RbAcHgO3 [P21/m] | r2SCAN shifted to the HSE06 gap | refractive index at 589 nm in a direction 5° from the a axis 1.79 | b-axis refractive index at 589 nm 1.84 | n(589 nm) nearly ⊥ ab 2.07
Li2SrMgCl6 [No. 146] | r2SCAN shifted to the HSE06 gap | ordinary index n_o at 589 nm (E ⊥ c) 1.71 | index of refraction for c-polarized light (589 nm) 1.70